* In2GaP3 (Cmc21): PET-MAD-S 1.6 (machine-learned potential) unit cell volume (24 atoms) 571.1 Å³, volume per atom 23.79 Å³
* WFe2 (Fd-3m): SevenNet-l3i5 (machine-learned potential) unit cell volume (24 atoms) 294.9 Å³, volume per atom 12.29 Å³
* rhombohedral Sb2Se3: PBE+D3 unit cell volume (hexagonal axes, Z = 3) 410.4 Å³, volume per atom 27.36 Å³
* 1T-SiTe2: r2SCAN unit cell volume (3 atoms) 88.54 Å³
* RbAcSbH (P4/nmm): r2SCAN+rVV10 unit cell volume 257.9 Å³, number of atoms in the cell 8
* Cs2K3AgAs2 (P63/mmc): r2SCAN+rVV10 unit cell volume (Z = 2) 600.6 Å³, volume per atom 37.54 Å³
* Sc2YAlO6 (P-6m2): MACE-MPA-0 (machine-learned potential) unit cell volume 126.5 Å³, number of formula units Z 1
* KLiZnTe2 (Cm): PET-OMat-S+D3(BJ) (machine-learned potential) unit cell volume (Z = 2) 283.0 Å³
* Rh2CuAl3 (Cmmm): HSE06 unit cell volume (12 atoms) 158.4 Å³
* Hf3S3Se2Te (R3): HSE06+D3(BJ) unit cell volume (hexagonal axes, Z = 3) 632.2 Å³
* La3RhTe2 (I4/mmm): r2SCAN+SOC unit cell volume (12 atoms) 388.3 Å³
* GaAl4P2As3 (I-4m2): SCAN+rVV10 unit cell volume 433.7 Å³, number of formula units Z 2
* Sn4S3Se (C2/m): r2SCAN unit cell volume 403.1 Å³, number of atoms in the cell 16
* SrHg2Tl (Fm-3m): PBEsol unit cell volume 423.5 Å³, number of formula units Z 4, volume per atom 26.47 Å³
* WOCl3 (C2): r2SCAN+U+rVV10 unit cell volume (40 atoms) 1014 Å³
* SiHF3 (R3m): rev-vdW-DF2 unit cell volume (hexagonal axes) 234.3 Å³, number of atoms in the cell 15, volume per atom 15.62 Å³